| Compound | Space group | Case | Method | Surface ionization potential [eV] |
|---|---|---|---|---|
| Bi2OS2(150) | Cmc21 | top layer BiS, then Bi, from the bulk band edges | hybrid DFT (HSE06) | 5.34 |